Computed values

At the BEEF-vdW level, RuWN (Imma) shows a unit cell volume of 143.7 Å³, a number of formula units Z of 4 and a volume per atom of 11.98 Å³.